| compound | symmetry | system | functional | result |
|---|---|---|---|---|
| (010) Sr2Pt2Ge surface | Fdd2 | Ge termination above Sr and, on the other side, Sr termination above 2 Pt | r²SCAN | mean specific surface energy 0.88 J m⁻²; average tensile surface stress (τ11 + τ22)/2 1.1 N/m |
| Ta6Cu8Be15 | Fm-3m | - | r²SCAN | plasma energy ħω_p 1.33 eV; root-mean-square Fermi velocity 2.23 ×10⁵ m/s; ρλ 71.0 ×10⁻¹⁶ Ω m² |